DFT results

Br2PtSe (#2)
functional: r2SCAN+rVV10
cell volume per atom: 25.6 Å^3/atom

MgInBi (Pnma)
functional: r2SCAN+rVV10
average net Bader charge per Mg atom: 1.48 e
average net Bader charge per In atom: 0.05 e
average net Bader charge per Bi atom: -1.53 e

CrRuGa (P3m1)
functional: GGA-PBEsol
remark: doubtful
second-order elastic constant C13: 139.6 GPa
second-order elastic constant C33: 305.7 GPa
second-order elastic constant C44: 56.05 GPa
maximum site-projected spin moment: 2.307 μ_B
Poisson's ratio (Voigt–Reuss–Hill average): 0.347
longitudinal acoustic velocity (polycrystalline average): 5.591 km/s

Li2PRb (#166)
functional: r²SCAN
cell volume per atom: 23.6 Å^3/atom

Mg2ZnTe2S (Cmc21)
functional: r²SCAN
lattice thermal conductivity along the most conductive direction at room temperature (BTE, r2SCAN): 7.23 W/mK

HgSe2 (#225)
functional: GGA-PBEsol
cell volume per atom: 24.6 Å^3/atom

RhTi3 (#71)
functional: r²SCAN
(ρλ)_max (worst transport axis): 23.7 ×10⁻¹⁶ Ω m²

CsNa2TeCl (Cmcm)
functional: HSE06
theoretical smallest direct gap: 3.20 eV
theoretical band-gap energy (incl. SOC): 2.98 eV
theoretical lowest direct bandgap including spin-orbit interaction: 2.98 eV

Mn3Al (P63/mmc)
functional: HSE06
remark: not the ground state
total magnetic moment per atom: 2.46 μB per atom

Ba3Ga4In7 (#12)
functional: r²SCAN
Ba 5d partial density of states at the Fermi level per eV per Ba atom: 0.41
In 5s partial density of states at the Fermi level per eV per In atom: 0.094
In 5p partial density of states at the Fermi level per eV per In atom: 0.28
Ga 4s partial density of states at the Fermi level per eV per Ga atom: 0.061
Ga 4p partial density of states at the Fermi level per eV per Ga atom: 0.29

amorphous Nb2O5, holes trapped by the film itself, mean over sites
functional: HSE06
remark: this method failed its lab check; a learned potential made the glass
defect U_eff, charge state +1: -0.97 eV

Al2CoIr2NiV2 (#115)
functional: r²SCAN
average net Bader charge per V atom: 1.21 e
average net Bader charge per Co atom: -0.47 e
average net Bader charge per Ni atom: -0.55 e
average net Bader charge per Ir atom: -2.76 e
average net Bader charge per Al atom: 2.06 e

Cl6LiNaZn2 (#15)
functional: r2SCAN+rVV10
theoretical smallest direct gap: 4.67 eV

LaCuOS (001)/SrCuAs (10-10) junction
functional: r2SCAN+rVV10
work of separation per unit area: 1.23 J/m²
shortest nearest-neighbour distance across the interface: 2.18 Å
interface dipole: 1.20 eV

B6As (10-11)/cubic BN (110) junction
functional: r2SCAN+rVV10
work of separation per unit area: 1.58 J/m²
shortest nearest-neighbour distance across the interface: 1.59 Å
interface dipole: -0.178 eV

Ag2BaS4Ti (#23)
functional: r²SCAN
Fröhlich α (electrons): 2.07
polaron binding energy for electrons: 44 meV
polaronic electron mass: 1.4 mₑ
Frohlich coupling strength for holes: 1.22
polaronic binding energy of a hole: 26 meV
polaronic hole mass: 0.45 mₑ

K3SbSe4 (R3c), holes
functional: r2SCAN with spin–orbit coupling
Seebeck coefficient (1e+18 cm⁻³ doping, 300 K): 573 uV/K
Seebeck coefficient (1e+19 cm⁻³ doping, 300 K): 377 uV/K
Seebeck coefficient (1e+20 cm⁻³ doping, 300 K): 199 uV/K
Seebeck coefficient (1e+21 cm⁻³ doping, 300 K): 72 uV/K

Al8Fe5 (#217), Pt-for-Fe substitution (PtFe) (12-fold site), substitution level 1/10
functional: PET-OMat-S (machine-learned potential)
substitution energy: -0.93 eV

WMo2Te6 (P-6m2)
functional: r2SCAN+rVV10
cell volume per atom: 26.6 Å^3/atom

MgPtSi (#62), Sb-for-Si substitution (SbSi), substitution level 1/16
functional: vdW-DF-cx
density of states within about 0.4 eV of the Fermi energy: 0.302 states/eV per atom

CaPt5Si2 (#71)
functional: r²SCAN
real permittivity ε′ at 633 nm: -1.6
imaginary relative permittivity (2nk) at 633 nm: 19

TlGaSe2 (I4/mcm)
functional: r2SCAN+rVV10
first-neighbor distance r(Ga–Se): 2.43 Å
NN Tl–Tl separation: 3.21 Å

SnSe (100) (Pnma)/cubic GeTe (110) junction
functional: r2SCAN+rVV10
work of separation per unit area: 0.383 J/m²
shortest nearest-neighbour distance across the interface: 3.30 Å
interface dipole: -0.124 eV

Mn2TaTe3 (P21/m)
functional: r2SCAN+rVV10
3d-projected electron count per Mn site in the occupied bands: 5.6
DOS-weighted average of E − EF over occupied Mn 3d states: -3.14 eV
5d-projected electron count per Ta site in the occupied bands: 4.2
DOS-weighted average of E − EF over occupied Ta 5d states: -2.71 eV
5s-projected electron count per Te site in the occupied bands: 1.8
DOS-weighted average of E − EF over occupied Te 5s states: -11.93 eV

MoSb2 (#12)
functional: r²SCAN
density of states at the Fermi energy: 0.32 per eV per atom

GeKO5Pa (#15)
functional: r²SCAN
me*[001]: 40 mₑ

Cs2F6KNi (#139)
functional: r2SCAN+U
ΔEf: -2.67 eV/atom

Ca2BiZrO6 (R3)
functional: r²SCAN
arithmetic mean of the phonon frequencies: 292 cm^-1
equivalent Debye temperature for the first phonon frequency moment: 560 K
largest phonon band gap: 63 cm^-1
zero-point vibrational energy: 54.3 meV per atom
cv at 298 K: 0.436 kJ/(kg K)

10H-silicon carbide(10-10) surface (#156), SiC (out of Si3C3) termination above Si3C3, from the bulk band edges
functional: HSE06
conduction band minimum below the vacuum level: 3.31 eV
observed: SiC (4H, P63mc): surface electron affinity = 3.8 eV (approximate value)

Br3FrMn (#194), Te-for-Br substitution (TeBr), substitution level 1/18
functional: MS0
remark: not the ground state; doubtful: it includes the strain energy of another functional's geometry
substitution energy: 2.43 eV

CdHg3O4 (Pm), -2% biaxial strain in the (010) plane
functional: HSE06+D3(BJ)
theoretical minimum vertical band gap: 2.260 eV
strain energy per atom: 7.119 meV per atom
average in-plane stress (tensile positive): -3.995 GPa

Cu10Mn2S13Sb4 (#121)
functional: HSE06
theoretical smallest direct gap: 1.83 eV
theoretical band-gap energy (incl. SOC): 1.57 eV